First-principles data

Br8CsH2Sb (space group P-1, triclinic)
functional: r2SCAN+rVV10
hull distance: 36 meV per atom
cohesive energy (E_coh): 2.35 eV atom⁻¹
ρ: 3.84 g/cm³
energy of formation including the spin-orbit interaction: -0.675 eV atom⁻¹

F2NpO4P (space group Pmmn, orthorhombic)
functional: r2SCAN+rVV10
hull distance: 78 meV per atom
cohesive energy (E_coh): 5.65 eV atom⁻¹
ρ: 4.57 g/cm³
energy of formation including the spin-orbit interaction: -2.967 eV atom⁻¹

CaO6PV (space group P21/c, monoclinic)
functional: r2SCAN
hull distance: 0.0 meV per atom
cohesive energy (E_coh): 5.82 eV atom⁻¹
ρ: 3.41 g/cm³

Cl7Ta3Te (space group P-3m1, trigonal)
functional: r2SCAN+rVV10
hull distance: 0.0 meV per atom
cohesive energy (E_coh): 4.79 eV atom⁻¹
ρ: 5.91 g/cm³
energy of formation including the spin-orbit interaction: -1.450 eV atom⁻¹